crystal & space group & theory & unit cell volume (20 atoms) [Å³] & volume per atom [Å³] \\
\hline
tetragonal SrSnO3 & I4/mcm & GGA-PBE & 275.3 & 13.76 \\